DFT results

| formula | symmetry | case | method | remark | result |
|---|---|---|---|---|---|
| Y3ScGa2 | Ibam | - | r2SCAN | - | μ0M 0.18 T; spin polarisation at the Fermi level 69 % |
| C2H8CdCl2N4S2 | Pmn2_1, #31 | - | r2SCAN+rVV10 | - | Cd-site Vzz -12.2 ×10²¹ V/m²; EFG asymmetry parameter η at the Cd site 0.13; C-site Vzz 2.97 ×10²¹ V/m²; EFG asymmetry parameter η at the C site 0.18; S-site Vzz 20.6 ×10²¹ V/m²; EFG asymmetry parameter η at the S site 0.30 |
| MnTh2Se5 | C2/c | - | r2SCAN+rVV10 | - | Bader partial charge averaged over Mn sites 1.15 e; Bader partial charge averaged over Th sites 2.25 e; Bader partial charge averaged over Se sites -1.13 e |
| ScZr2TaC4 | P2/m, #10 | - | r2SCAN | - | imaginary part of the interband dielectric function at 3 eV 12; imaginary part of the interband dielectric function at 5 eV 9.6 |
| Nb4GaAlC2 | P-6m2 | - | r2SCAN | - | heat of formation -0.6 eV/atom |
| Na3P (0001) [P6_3/mmc]/BaSnO3 (110) [Pm-3m], lattice match 2 | - | - | r2SCAN+rVV10 | - | work of separation 0.910 J/m²; d_min (film–substrate) 2.22 Å; interfacial dipole shift -1.75 eV |
| C10H8CuN2O6V2 | P-1, #2 | - | r2SCAN+rVV10 | - | energy above hull (E_hull) 198 meV atom⁻¹; cohesive energy (E_coh) 5.37 eV/atom; volumetric mass density 2.32 g/cm^3 |
| Y3ZnTe | C2/m, #12 | - | r2SCAN+rVV10 | - | DOS at the Fermi level (SOC included) 0.54 per eV per atom |
| CsErCdTe3 | Cmcm | Li on Cd's site | r2SCAN+rVV10 with HSE06 band edges | 4f levels left out | E(0/−) - E_VBM 0.05 eV; E_CBM - E(0/−) 2.15 eV |
| Y2Ag3SnSe6 | C2/m, #12 | - | r2SCAN | - | absorption cross section per unit volume of a small sphere in water from 400 to 700 nm 5.8 μm²/μm³; absorption cross section per unit volume of a small sphere in water from 700 to 1350 nm 4.5 μm²/μm³ |
| Mn17S18 | R-3m, #166 | - | HSE06 | - | calculated bandgap 0.0 eV |
| K2Na3InO4 | Pnnm, #58 | - | r2SCAN | - | calculated minimum vertical gap between the valence and conduction bands 2.59 eV |